r2SCAN meta-GGA gives intermetallic IrZn [P-6m2] a D(E_F) with spin-orbit interaction of 0.46 per eV per atom and a SOC-corrected cohesive energy of 4.15 eV atom⁻¹.